DFT results

monoclinic Rb2S4SrZn2 [C2/m, no. 12] by PET-MAD-S 1.6 (machine-learned potential) -> ΔE_f -1.49 eV per atom